Calculated properties

Compound; Space group; Method; Remark; Result
tetragonal intermetallic BaAu4; I4/mmm; r²SCAN; -; states at Fermi level with spin-orbit coupling 0.19 per eV per atom
monoclinic C5H5AgN2O2; P21/c; r2SCAN+rVV10 shifted to the HSE06 gap; -; "onset of direct absorption at 1 per μm 5.29 eV; computed onset above band gap 0.22 eV; onset of direct absorption at 10 per μm 5.74 eV; direct absorption at 589 nm 0.00 per μm; efficiency of an ideal solar cell 0.5 μm thick by direct absorption 0.0 %"
amorphous Ta69Al26Ga5 oxide; -; r2SCAN+rVV10; "a learned potential made the glass; this method failed its lab check; its conductivities tend to be low"; "Allen-Feldman thermal conductivity (100 K) 0.349 W/(m K); Allen-Feldman thermal conductivity (150 K) 0.473 W/(m K); Allen-Feldman thermal conductivity (200 K) 0.564 W/(m K); Allen-Feldman thermal conductivity (250 K) 0.632 W/(m K); Allen-Feldman thermal conductivity (400 K) 0.751 W/(m K); Allen-Feldman thermal conductivity (500 K) 0.793 W/(m K)"
monoclinic RbCe(CO3)2; C2/c; r2SCAN+U; -; net magnetic moment 0.10 μB per atom